r²SCAN+rVV10 run on AuIn5Te8 [C2], (001) surface, ending in half a plane of InTe2 over Te finished: surface energy averaged over both terminations = 0.51 J m⁻², average tensile surface stress (τ11 + τ22)/2 = 0.3 N/m
r²SCAN+rVV10 run on Hg2GeSiAs4 [I-4], (1 0 1) surface plane, As-terminated, with Ge beneath and, on the other side, Hg-terminated, with As beneath finished: surface energy averaged over both terminations = 0.71 J m⁻², average tensile surface stress (τ11 + τ22)/2 = 0.0 N/m
r2SCAN meta-GGA run on zirconium titanium nitride (Zr2TiN) [Immm], (0 1 1) surface plane, Zr-terminated, with N beneath and, on the other side, Ti-terminated, with Zr beneath finished: surface energy averaged over both terminations = 2.19 J m⁻², average tensile surface stress (τ11 + τ22)/2 = 1.6 N/m
r2SCAN meta-GGA run on Ca-La-Cu-Al compound CaLaCuAl7 [P4mm], (1 1 2) surface plane, Al-terminated, with Al and CaLaAl4 beneath and, on the other side, CuAl-terminated, with CaLaAl4 beneath finished: surface energy averaged over both terminations = 1.01 J m⁻², average tensile surface stress (τ11 + τ22)/2 = 1.2 N/m
r2SCAN meta-GGA run on Ag3In2P3O12 [C2/c], (1 0 0) surface plane, O-terminated, with O and O beneath and, on the other side, O-terminated, with O and Ag3P beneath finished: surface energy averaged over both terminations = 0.60 J m⁻², average tensile surface stress (τ11 + τ22)/2 = 1.9 N/m
r2SCAN meta-GGA run on cerium cobalt germanide (CeCo2Ge2) [I4/mmm], (0 0 1) surface plane, Ce-terminated, with Ge beneath and, on the other side, Ge-terminated, with 2 Co beneath finished: surface energy averaged over both terminations = 1.35 J m⁻², average tensile surface stress (τ11 + τ22)/2 = 0.7 N/m
r2SCAN meta-GGA run on samarium rhodium carbide (SmRh3C) [Pm-3m], (1 0 0) surface plane, SmRh-terminated, with Rh2C beneath and, on the other side, Rh2C-terminated, with SmRh beneath finished: surface energy averaged over both terminations = 1.79 J m⁻², average tensile surface stress (τ11 + τ22)/2 = 3.5 N/m
r2SCAN meta-GGA run on Mg-Au-Ga compound MgAu2Ga [P6_3/mmc], (0001) surface plane, terminated by half a layer of Au, with Ga beneath and, on the other side, terminated by half a layer of Au, with Mg beneath finished: surface energy averaged over both terminations = 1.11 J m⁻², average tensile surface stress (τ11 + τ22)/2 = 0.8 N/m
r2SCAN meta-GGA run on CuPtRhMg3Y3 [P-6], (11-20) surface plane, Mg-terminated, with 2 Y beneath and, on the other side, terminated by 2 Mg, with RhPtCu beneath finished: surface energy averaged over both terminations = 1.13 J m⁻², average tensile surface stress (τ11 + τ22)/2 = 1.3 N/m
r2SCAN meta-GGA run on manganese tantalum sulfide (MnTa4S8) [P6_3/mmc], (10-11) surface plane, terminated by half a layer of S, with Mn, 2 S, 2 S and 4 Ta beneath and, on the other side, terminated by half a layer of S, with 2 S and 4 Ta beneath finished: surface energy averaged over both terminations = 0.90 J m⁻², average tensile surface stress (τ11 + τ22)/2 = 1.2 N/m
r2SCAN meta-GGA run on Y-Ag compound YAg [Pm-3m], (1 1 1) surface plane, Ag-terminated, with Y beneath and, on the other side, Y-terminated, with Ag beneath finished: surface energy averaged over both terminations = 1.18 J m⁻², average tensile surface stress (τ11 + τ22)/2 = 1.0 N/m
r2SCAN meta-GGA run on Sc-Mg-Ga compound Sc4Mg3Ga [P4/mmm], (0 0 1) surface plane, Sc-terminated, with Ga beneath and, on the other side, Mg-terminated, with Sc beneath finished: surface energy averaged over both terminations = 1.11 J m⁻², average tensile surface stress (τ11 + τ22)/2 = 1.3 N/m
r2SCAN meta-GGA run on copper germanide (Cu7Ge) [Fm-3m], (1 0 0) surface plane, Cu3Ge-terminated, with 4 Cu beneath and, on the other side, terminated by 4 Cu, with Cu3Ge beneath finished: surface energy averaged over both terminations = 1.51 J m⁻², average tensile surface stress (τ11 + τ22)/2 = 1.6 N/m
r2SCAN meta-GGA run on Ti-Nb-Bi compound Ti5NbBi2 [P-4m2], (1 0 0) surface plane, terminated by half a layer of Ti, with TiNbBi beneath and, on the other side, terminated by half a layer of Ti, with Ti2Bi beneath finished: surface energy averaged over both terminations = 1.50 J m⁻², average tensile surface stress (τ11 + τ22)/2 = 1.6 N/m
r2SCAN meta-GGA run on In2Pt2PdZr3Mg [Amm2], (1 3 1) surface plane, PdIn-terminated, with Zr beneath and, on the other side, terminated by 2 Pt, with 2 Zr beneath finished: surface energy averaged over both terminations = 1.45 J m⁻², average tensile surface stress (τ11 + τ22)/2 = 1.5 N/m
r2SCAN meta-GGA run on Pr-Cu-Cd compound PrCuCd [P-62m], (11-21) surface plane, terminated by 2 Cu, with 2 Pr beneath and, on the other side, CuCd-terminated, with Pr beneath finished: surface energy averaged over both terminations = 0.98 J m⁻², average tensile surface stress (τ11 + τ22)/2 = 0.7 N/m
r²SCAN+rVV10 run on silver indium aluminum selenide (Ag2InAlSe4) [I-4], (1 1 0) surface plane, Se-terminated, with AgIn beneath and, on the other side, AgAlSe2-terminated, with Se beneath finished: surface energy averaged over both terminations = 0.50 J m⁻², average tensile surface stress (τ11 + τ22)/2 = 0.7 N/m
r2SCAN meta-GGA run on zirconium phosphide (ZrP2) [Pnma], (0 0 1) surface plane, P-terminated, with P beneath and, on the other side, P-terminated, with Zr beneath finished: surface energy averaged over both terminations = 1.36 J m⁻², average tensile surface stress (τ11 + τ22)/2 = 0.8 N/m
r2SCAN meta-GGA run on gallium tin oxide (Ga2SnO4) [Ama2], (1 0 0) surface plane, SnO-terminated, with O beneath and, on the other side, O-terminated, with Ga beneath finished: surface energy averaged over both terminations = 0.75 J m⁻², filled surface-state position with respect to the VB maximum = 0.21 eV, unoccupied surface-state position below the conduction band edge = 0.12 eV, average tensile surface stress (τ11 + τ22)/2 = 0.0 N/m
r2SCAN meta-GGA run on C15 NbCr2 [Fd-3m], (100) surface, ending in 2 Cr over Nb and, on the other side, ending in Nb over 2 Cr finished: surface energy averaged over both terminations = 3.37 J m⁻², average tensile surface stress (τ11 + τ22)/2 = 3.4 N/m
r2SCAN meta-GGA run on La3SbN2 [Pmmn], (010) surface, ending in N over La and, on the other side, ending in LaSb over N finished: surface energy averaged over both terminations = 0.72 J m⁻², average tensile surface stress (τ11 + τ22)/2 = 1.2 N/m
r2SCAN meta-GGA run on Y10Ge3Sb3 [P-62m], (10-11) surface plane, terminated by half a layer of Y, with Ge beneath and, on the other side, terminated by half a layer of Y, with Sb beneath finished: surface energy averaged over both terminations = 1.20 J m⁻², average tensile surface stress (τ11 + τ22)/2 = 1.1 N/m
r2SCAN meta-GGA run on TiAuGa2 [P4/mmm], (001) surface, ending in TiAu over 2 Ga and, on the other side, ending in 2 Ga over TiAu finished: surface energy averaged over both terminations = 1.71 J m⁻², average tensile surface stress (τ11 + τ22)/2 = 2.3 N/m
r2SCAN meta-GGA run on L11 AgPt, (10-11) surface plane, Pt-terminated, with Ag beneath and, on the other side, Ag-terminated, with Pt beneath finished: surface energy averaged over both terminations = 1.63 J m⁻², average tensile surface stress (τ11 + τ22)/2 = 1.1 N/m
r2SCAN meta-GGA run on palladium selenide (Pd3Se2) [R32], (11-20) surface plane, terminated by 2 Se, with 2 Pd beneath and, on the other side, Pd-terminated, with 2 Pd beneath finished: surface energy averaged over both terminations = 0.77 J m⁻², average tensile surface stress (τ11 + τ22)/2 = 0.3 N/m
r2SCAN meta-GGA run on Sc2Mg2AgAu2Zn [P-4m2], (001) surface, ending in AuZn over ScMg and, on the other side, ending in ScMg over AgAu finished: surface energy averaged over both terminations = 1.47 J m⁻², average tensile surface stress (τ11 + τ22)/2 = 1.2 N/m
r2SCAN meta-GGA run on Ba-Pd compound BaPd5 [P6/mmm], (10-10) surface plane, BaPd-terminated, with Pd beneath and, on the other side, Pd-terminated, with 2 Pd beneath finished: surface energy averaged over both terminations = 1.27 J m⁻², average tensile surface stress (τ11 + τ22)/2 = 0.8 N/m
r2SCAN meta-GGA run on scandium zinc oxide (Sc3ZnO) [Pm-3m], (1 1 1) surface plane, O-terminated, with Sc3Zn beneath and, on the other side, Sc3Zn-terminated, with O beneath finished: surface energy averaged over both terminations = 1.57 J m⁻², average tensile surface stress (τ11 + τ22)/2 = 0.8 N/m
r2SCAN meta-GGA run on L21 MnCo2Ge, (1 1 1) surface plane, terminated by half a layer of Co, with Ge beneath and, on the other side, terminated by half a layer of Co, with Mn beneath finished: surface energy averaged over both terminations = 2.34 J m⁻², average tensile surface stress (τ11 + τ22)/2 = 1.2 N/m
r²SCAN+rVV10 run on In3CuAs2Se2 [P-4m2], (1 0 0) surface plane, CuInAsSe-terminated, with In2AsSe beneath and, on the other side, In2AsSe-terminated, with CuInAsSe beneath finished: surface energy averaged over both terminations = 0.67 J m⁻², average tensile surface stress (τ11 + τ22)/2 = 0.4 N/m
r2SCAN meta-GGA run on Pt3CuAg2 [P-3m1], (0001) surface, ending in Ag over Pt and Ag and, on the other side, ending in Pt over Cu finished: surface energy averaged over both terminations = 1.23 J m⁻², average tensile surface stress (τ11 + τ22)/2 = 3.2 N/m